Calculated properties

At the r2SCAN with independent particles and HSE06's gap level, ZnPtW2S8 (space group P42/mcm) shows a spread of the onset of absorption between polarisations of 0.22 eV, an electronic permittivity by independent particles of 6.30, a limiting solar efficiency of a film 500 nm thick of 9.5 % and an absorption coefficient at 589 nm of 0.11 per μm.